{"formula": "Nb10Ga3Sn3", "sg": "#42", "xc": "r²SCAN", "mean interband ε2 from 800 to 2500 nm": 39}
{"formula": "K3Tl3OsO8", "sg": "#12", "xc": "HSE", "calculated band gap [eV]": 1.19}
{"formula": "YNi4Ga8", "sg": "#139", "xc": "r²SCAN", "reflectance (450 nm) [%]": 50, "reflectance (550 nm) [%]": 52, "reflectance (633 nm) [%]": 52, "reflectance (650 nm) [%]": 52}
{"formula": "ZnF3", "sg": "#221", "xc": "r²SCAN", "interband ε2 (0.5 eV)": 25, "interband ε2 (0.75 eV)": 14, "interband ε2 (1 eV)": 4.5, "interband ε2 (1.25 eV)": 3.3, "interband ε2 (1.5 eV)": 3.8, "interband ε2 (2 eV)": 1.9}
{"formula": "Y3Ir2PtSn3", "sg": "P-62m", "xc": "r²SCAN", "mean interband ε2 from 800 to 2500 nm": 21}
{"formula": "Cu2Al2TeS3", "sg": "#5", "case": "Al antisite on the Cu site (Al_Cu), in the growth that favours it most", "xc": "r2SCAN with HSE06 band edges", "remark": "further charges may be stable", "formation energy with Fermi level at valence band top (charge +2) [eV]": -0.81, "formation energy with Fermi level at valence band top (charge +1) [eV]": 0.70, "formation energy with Fermi level at valence band top (charge 0) [eV]": 2.11}
{"formula": "C14H17FO4", "sg": "#2", "xc": "r2SCAN+rVV10", "energy above hull [meV/atom]": 171, "cohesive energy [eV/atom]": 4.80, "density [g/cm³]": 1.48}
{"formula": "BaMn2VO4(AsO4)", "sg": "I-42d", "xc": "r2SCAN+U", "volume [Å³/atom]": 13.2}
{"formula": "BaAu3Sn", "sg": "#129", "xc": "r²SCAN", "field gradient Vzz (Ba) [×10²¹ V/m²]": 1.06, "field gradient's asymmetry (Ba)": 0.00, "quadrupole coupling size (Ba) [MHz]": 6.03, "highest NQR line (Ba) [MHz]": 3.02, "field gradient Vzz (Sn) [×10²¹ V/m²]": 5.19, "field gradient's asymmetry (Sn)": 0.00}
{"formula": "Zr4CuGaC2", "sg": "#187", "xc": "SevenNet-0 (machine-learned potential)", "bulk modulus [GPa]": 125}
{"formula": "pseudowollastonite-type BaGeO3", "sg": "C2/c", "xc": "HSE", "calculated least direct gap [eV]": 5.47, "density [g/cm³]": 4.67, "energy above competing phases [meV/atom]": -57, "experimental value": "BaGeO3 (hexagonal): density 4.73 g/cm³"}
{"formula": "La3Ni2Sn4", "sg": "C2/m", "xc": "r²SCAN", "states at Fermi level with spin-orbit coupling [per eV per atom]": 0.56}
{"formula": "Sc4Si3", "sg": "#220", "xc": "r²SCAN", "energy of formation [eV/atom]": -0.77}
{"formula": "NbSe2I2", "sg": "#12", "xc": "r2SCAN+rVV10", "mean electron mass [m_e]": 1.40}
{"formula": "HfPd8Ga2", "sg": "#12", "xc": "r²SCAN", "permittivity at 633 nm (ε1)": -1.4, "permittivity at 633 nm (ε2)": 19}
{"formula": "Sr3Ga2O6", "sg": "#139", "xc": "r²SCAN", "bulk modulus [GPa]": 126}
{"formula": "AsTeSe(20-1) slab", "sg": "#12", "xc": "r2SCAN+rVV10", "surface ionization energy [eV]": 4.81}
{"formula": "MoRh3Pt12", "sg": "#123", "xc": "r²SCAN", "electrons per atom (filled shells, Mo 4d)": 5.1, "band centre from the Fermi level (filled shells, Mo 4d) [eV]": -3.53, "electrons per atom (filled shells, Rh 4d)": 8.2, "band centre from the Fermi level (filled shells, Rh 4d) [eV]": -2.49, "electrons per atom (filled shells, Pt 5d)": 8.9, "band centre from the Fermi level (filled shells, Pt 5d) [eV]": -3.75}
{"formula": "Ba2GaNbO6", "sg": "Fm-3m", "case": "O vacancy", "xc": "r2SCAN with HSE06 band edges", "unpaired electrons (charge +2)": 0.00, "unpaired electrons (charge +1)": 1, "unpaired electrons (charge 0)": 0.00, "unpaired electrons (charge -1)": 1, "unpaired electrons (charge -2)": 2}
{"formula": "Cs2MgPbSe4", "sg": "#121", "case": "on the lattice of Cs2MgPbTe4", "xc": "PET-OMAD-S (machine-learned potential)", "lowest optical phonon at the zone centre (negative if imaginary) [cm⁻¹]": 20.99}
{"formula": "HfNi8(110) slab", "sg": "#139", "case": "10.7 Å film", "xc": "PBEsol+DMFT", "largest lasting moment of a d shell in the paramagnet [μB]": 0.382, "largest instantaneous moment of a d shell [μB]": 1.024, "mass enhancement of the quasiparticles": 2.101}
{"formula": "Rb3CaMg2Br9", "sg": "#164", "xc": "r2SCAN+rVV10", "energy above hull [meV/atom]": 26, "cohesive energy [eV/atom]": 3.39, "density [g/cm³]": 3.74}
{"formula": "C16H8S3", "sg": "#31", "xc": "r2SCAN+rVV10", "elastic constant (C44) [GPa]": 7.3, "elastic constant (C55) [GPa]": 1.9, "elastic constant (C66) [GPa]": 9.3}
{"formula": "Ta4WRh", "sg": "#123", "xc": "r²SCAN", "field gradient Vzz (W) [×10²¹ V/m²]": 0.90, "field gradient's asymmetry (W)": 0.00, "field gradient Vzz (Rh) [×10²¹ V/m²]": -9.80, "field gradient's asymmetry (Rh)": 0.00}